{"compound": "intermetallic PdTl2 (110)", "space_group": "I4/mcm", "method": "DFT (r2SCAN)", "adsorption energy of whole H2O in r2SCAN [eV]": -0.24}